DFT results

Crystal & Symmetry & Case & Theory & Remark & Result & expt. \\
\hline
ScCoGa & P-62m & - & r2SCAN & - & energy above hull 77 meV/atom; cohesive energy 4.30 eV/atom; states at Fermi level 0.58 per eV per atom; unenhanced Sommerfeld coefficient 4.08 mJ/(mol K²); density 6.23 g/cm³ & - \\
beta-Al2TiO5 & Cmcm & - & harmonic phonons in HSE06 (as a correction to r2SCAN's) & - & vibrational entropy at 298 K by HSE06 104.0 J/(mol K); harmonic heat capacity at 298 K by HSE06 133.6 J/(mol K); ratio of the lowest phonon gap's upper edge to its lower (1 if there is no gap) by HSE06 1; highest phonon at Γ without the LO shift by HSE06 907 cm⁻¹; most imaginary phonon (negative, or 0 if there is none) by HSE06 0 cm⁻¹; lowest optical phonon at Γ (negative if imaginary) by HSE06 162 cm⁻¹ & standard entropy = 109.7 J/(mol K) (298 K), heat capacity = 136.4 J/(mol K) (298 K) \\
W41Al13Ir13N33 glass (at.%) & - & - & r2SCAN & a learned potential made the glass & vibrational entropy at 300 K 3.12 k_B per atom; zero-point energy 55.0 meV/atom & - \\
TaNb6WC4 & P3m1 & -1% (0001) biaxial strain & PBEsol+DMFT & - & electronic heat capacity coefficient γ 7.34 mJ/(mol K²) & - \\
Co25Si9 & P-3 & - & r2SCAN & - & energy above hull 38 meV/atom; cohesive energy 4.93 eV/atom; states at Fermi level 0.78 per eV per atom; unenhanced Sommerfeld coefficient 62.9 mJ/(mol K²); density 7.87 g/cm³ & - \\
(HfO2)0.533(SrO)0.244(Al2O3)0.111(BaO)0.111 glass & - & - & r2SCAN+rVV10 & a learned potential made the glass & vibrational entropy at 300 K 2.63 k_B per atom; zero-point energy 65.6 meV/atom & - \\
BaTiN2 & P4/nmm & - & r2SCAN, harmonic, at constant volume & - & harmonic heat capacity at 298 K by r2SCAN 78.8 J/(mol K) & - \\
Sr3Ta2TiO9 & P-3m1 & - & PBEsol+DMFT & - & electronic heat capacity coefficient γ 12.29 mJ/(mol K²) & - \\
CrCo5Ir6 & Immm & - & r2SCAN & - & energy above hull 103 meV/atom; cohesive energy 5.81 eV/atom; states at Fermi level 1.04 per eV per atom; unenhanced Sommerfeld coefficient 29.5 mJ/(mol K²); density 16.09 g/cm³; formation energy with spin-orbit coupling 0.006 eV/atom & - \\
Y2Sc2CBr4Cl & C2/m & - & r2SCAN+rVV10 & - & energy above hull 19 meV/atom; cohesive energy 4.94 eV/atom; states at Fermi level 0.35 per eV per atom; unenhanced Sommerfeld coefficient 8.3 mJ/(mol K²); density 4.47 g/cm³ & - \\
RuNi8(110) slab & I4/mmm & film 10.5 angstroms in thickness & PBEsol+DMFT & - & electronic heat capacity coefficient γ 77.931 mJ/(mol K²) & - \\
La6Zn2Ga & Fmmm & - & r2SCAN & - & energy above hull 20 meV/atom; cohesive energy 3.57 eV/atom; states at Fermi level 0.71 per eV per atom; unenhanced Sommerfeld coefficient 15.03 mJ/(mol K²); density 6.26 g/cm³ & - \\
Sr2IrPd3Sb4 & P-4m2 & - & r2SCAN & - & energy above hull 46 meV/atom; cohesive energy 4.06 eV/atom; states at Fermi level 0.53 per eV per atom; unenhanced Sommerfeld coefficient 12.5 mJ/(mol K²); density 8.40 g/cm³; formation energy with spin-orbit coupling -0.731 eV/atom & - \\
Si66B34 glass (2.258 g/cc) & - & - & r2SCAN+rVV10 & a learned potential made the glass & vibrational entropy at 300 K 2.03 k_B per atom; zero-point energy 74.6 meV/atom & - \\
CaPdVO5 & P-1 & - & r2SCAN & - & isochoric heat capacity (50 K) 24.0 J/(mol K); isochoric heat capacity (100 K) 68.8 J/(mol K); isochoric heat capacity (200 K) 123.2 J/(mol K); isochoric heat capacity (298 K) 151.2 J/(mol K); isochoric heat capacity (600 K) 183.2 J/(mol K); isochoric heat capacity (1000 K) 193.6 J/(mol K) & - \\
LaNiSbH2 & P63/mmc & - & r2SCAN & - & energy above hull 0.0 meV/atom; cohesive energy 3.93 eV/atom; states at Fermi level 0.11 per eV per atom; unenhanced Sommerfeld coefficient 1.35 mJ/(mol K²); density 7.27 g/cm³; formation energy with spin-orbit coupling -0.766 eV/atom & - \\